Calculated properties

- monoclinic Nb2S3O [Pm]: rVV10 unit-cell volume (6 atoms) 113.4 Å³
- calcite-type sodium nitrate: r²SCAN0 unit-cell volume (hexagonal axes) 360.3 Å³, number of atoms in the cell 30
- orthorhombic caesium sulfate: DFT-HSE06 unit-cell volume (Z = 4) 582.7 Å³, volume per atom 20.81 Å³
- triclinic Sn4RuP4 [P1]: DFT-r2SCAN unit-cell volume (Z = 1) 198.9 Å³